Computed values

[optPBE-vdW] TiIrRh2 in P4/mmm: cell volume V (Z = 1) = 57.86 Å³
[SevenNet-l3i5 (machine-learned potential)] Rb2SnBr4Cl2 in I4/mmm: conventional cell volume (18 atoms) = 632.9 Å³